Computed values

[HSE06+SOC] AlCOSc in No. 166: undoped Seebeck coefficient at 600 K = -97 uV/K, undoped Seebeck coefficient at 900 K = -74 uV/K
[r²SCAN+SOC] ZnRh2O4 in Fd-3m (remark: The undoped crystal's own electrons and holes change the coefficient by 10 μV/K or more up to 10¹⁸ per cm³ at 900 K, and the second set's often at heavier doping and lower temperature too. Those values hang on the gap, and on giving electrons and holes the same relaxation time. r2SCAN usually makes a gap too narrow. HSE06 gives these bands a gap of 2.92 eV): undoped Seebeck coefficient at 900 K = -710 uV/K
[r²SCAN+SOC] PbSe in No. 186 (remark: The undoped crystal's own electrons and holes change the coefficient by 10 μV/K or more up to 10¹⁸ per cm³ at 300 K, up to 10¹⁹ at 600 K and up to 10²⁰ at 900 K, and the second set's often at heavier doping and lower temperature too. Those values, of which some even have their sign reversed, hang on the gap, and on giving electrons and holes the same relaxation time. r2SCAN usually makes a gap too narrow. HSE06 gives these bands a gap of 0.11 eV): intrinsic Seebeck coefficient along the a axis at 300 K = 30 uV/K, intrinsic Seebeck coefficient along the a axis at 600 K = -34 uV/K, intrinsic Seebeck coefficient along the a axis at 900 K = -51 uV/K, Sc (undoped, 300 K) = 1 uV/K, Sc (undoped, 600 K) = -26 uV/K, Sc (undoped, 900 K) = -25 uV/K
[r²SCAN+SOC] Cu2HgSiTe3S in Cm (remark: The undoped crystal's own electrons and holes change the coefficient by 10 μV/K or more up to 10¹⁸ per cm³ at 300 K, up to 10¹⁹ at 600 K and up to 10²⁰ at 900 K, and the second set's often at heavier doping and lower temperature too. Those values, of which some even have their sign reversed, hang on the gap, and on giving electrons and holes the same relaxation time. r2SCAN usually makes a gap too narrow. HSE06 gives these bands a gap of 0.70 eV): intrinsic Seebeck coefficient along the least conductive principal axis at 300 K = -212 uV/K, intrinsic Seebeck coefficient along the least conductive principal axis at 600 K = -108 uV/K, intrinsic Seebeck coefficient along the least conductive principal axis at 900 K = -64 uV/K
[HSE06+SOC] Ba₃Mg₂Sb₄ in No. 12: intrinsic Seebeck coefficient along the least conductive principal axis at 300 K = 74 uV/K, intrinsic Seebeck coefficient along the least conductive principal axis at 600 K = 111 uV/K, intrinsic Seebeck coefficient along the least conductive principal axis at 900 K = 156 uV/K
[HSE06] Li3PrSb2 in P-3m1: undoped Seebeck coefficient at 300 K = -15 uV/K, undoped Seebeck coefficient at 600 K = -15 uV/K, undoped Seebeck coefficient at 900 K = -10 uV/K
[HSE06+SOC] BaP₂Si₂ in No. 105: undoped Seebeck coefficient at 900 K = 89 uV/K
[r²SCAN+SOC] As₂Se₂Te in No. 160 (remark: The undoped crystal's own electrons and holes change the coefficient by 10 μV/K or more up to 10¹⁸ per cm³ at 600 K and up to 10¹⁹ at 900 K, and the second set's often at heavier doping and lower temperature too. Those values, of which some even have their sign reversed, hang on the gap, and on giving electrons and holes the same relaxation time. r2SCAN usually makes a gap too narrow. HSE06 gives these bands a gap of 0.69 eV): undoped Seebeck coefficient at 300 K = -120 uV/K, undoped Seebeck coefficient at 600 K = -91 uV/K, undoped Seebeck coefficient at 900 K = -77 uV/K